Calculated properties

Sn2Cd3Se3Te2 (R3m)
functional: DFT (PBEsol)
volume of the unit cell (hexagonal axes): 1012 Å³
number of atoms in the cell: 30

LaCd4 (I4/mmm)
functional: r2SCAN meta-GGA
unit cell volume (Z = 2): 256.3 Å³

Sc2FePt (P4/mmm)
functional: r2SCAN+rVV10
unit-cell volume: 64.06 Å³
number of atoms in the cell: 4
volume per atom: 16.01 Å³

CsAgPb3 (I4mm)
functional: r2SCAN meta-GGA
cell volume V: 339.9 Å³
number of atoms in the cell: 10

Y2Ir5Zn5 (Pmmm)
functional: r2SCAN meta-GGA
volume of the conventional unit cell: 199.4 Å³
number of formula units Z: 1

Rb2Fe3Te4 (Ibam)
functional: r2SCAN+rVV10
unit-cell volume: 1087 Å³
number of formula units Z: 4

K2RuCl6 (Fm-3m)
functional: DFT (PBE)
unit cell volume (Z = 4): 986.4 Å³

UNb2B4 (Immm)
functional: DFT (PBEsol)
volume of the unit cell: 160.2 Å³
number of atoms in the cell: 14
volume per atom: 11.44 Å³

La3AlS6 (P3m1)
functional: HSE06 hybrid DFT
volume of the conventional unit cell: 245.2 Å³
number of formula units Z: 1
volume per atom: 24.52 Å³

Ti6ZnSn (P-6m2)
functional: r2SCAN meta-GGA
unit cell volume (8 atoms): 137.2 Å³
volume per atom: 17.15 Å³

Pt4Ag (C2/m)
functional: EAM (force field)
cell volume: 150.7 Å³
number of atoms in the cell: 10

ScSn2 (I41/amd)
functional: r2SCAN meta-GGA
volume of the unit cell (Z = 8): 564.7 Å³

La4Pt2In5 (P2/m)
functional: r2SCAN meta-GGA
conventional cell volume: 303.9 Å³
number of atoms in the cell: 11

ZnCdCuO3 (P4mm)
functional: r2SCAN+rVV10
conventional cell volume: 150.8 Å³
number of atoms in the cell: 12
volume per atom: 12.56 Å³

C17H15N7O (P-1)
functional: r2SCAN+rVV10
cell volume: 741.6 Å³
number of formula units Z: 2

VSn4 (I-42m)
functional: DFT (PBEsol)
volume of the unit cell: 236.3 Å³
number of formula units Z: 2

SrNb3C6 (R3m)
functional: MACE-MPA-0 (machine-learned potential)
unit cell volume (hexagonal axes): 381.9 Å³
number of atoms in the cell: 30
volume per atom: 12.73 Å³

Ga3Al2N2Sb3 (I-4m2)
functional: MACE-MPA-0 (machine-learned potential)
remark: doubtful: it relaxed to a cell whose proportions differ from the given one's by over 8%
unit cell volume (Z = 2): 400.4 Å³

CsI2 (C2/m)
functional: PBE0
cell volume: 715.3 Å³
number of atoms in the cell: 12

TiTaMo2 (P4mm)
functional: DFT (PBEsol)
volume of the conventional unit cell: 63.79 Å³
number of atoms in the cell: 4

RhNiAs (P4/nmm)
functional: r2SCAN meta-GGA
conventional cell volume (6 atoms): 78.50 Å³
volume per atom: 13.08 Å³

α-CdSO4
functional: SevenNet-0 (machine-learned potential)
unit cell volume: 156.8 Å³
number of atoms in the cell: 12
volume per atom: 13.07 Å³

KNb4O5F (P4/mmm)
functional: r2SCAN meta-GGA
cell volume: 145.2 Å³
number of formula units Z: 1

Fr2NaLiSe2 (P-4m2)
functional: DFT (PBEsol)
unit cell volume: 189.4 Å³
number of atoms in the cell: 6
volume per atom: 31.56 Å³

B2 CuPd
functional: r2SCAN meta-GGA
volume of the unit cell: 26.56 Å³
number of formula units Z: 1

SrTe2O6 (R3)
functional: r2SCAN+D3(BJ)
volume of the unit cell (hexagonal axes, 27 atoms): 401.2 Å³

V2NbCu3 (P4/mmm)
functional: r2SCAN meta-GGA
cell volume V: 79.05 Å³
number of formula units Z: 1

Sr2InAsO6 (P21/c)
functional: r2SCAN meta-GGA
unit cell volume (20 atoms): 246.0 Å³

SnGe2C (R3m)
functional: SG4
volume of the conventional unit cell (hexagonal axes): 228.9 Å³
number of formula units Z: 3

La2Au (Pnma)
functional: PET-OMAD-S (machine-learned potential)
unit cell volume (12 atoms): 345.9 Å³

K2MgC2O6 (R-3m)
functional: PET-OMAD-S+D3(BJ) (machine-learned potential)
cell volume V (hexagonal axes, Z = 3): 382.7 Å³

CaLa2IrO6 (C2/m)
functional: r2SCAN meta-GGA
volume of the unit cell: 274.6 Å³
number of atoms in the cell: 20